DFT results

We ran r²SCAN on La3FeN4 in Pmmm and found that its magnetic moment is 0.00 μB per formula unit.
When AgCrSnS3 in Cmcm is calculated with r²SCAN, the net moment is 0.00 μB per formula unit.